First-principles data

| Compound | Symmetry | Method | Unit cell volume [Å³] | Number of atoms in the cell | Volume per atom [Å³] |
|---|---|---|---|---|---|
| monoclinic TaNb₂P₃ | No. 9 | BLYP | 402.4 | 24 | 16.77 |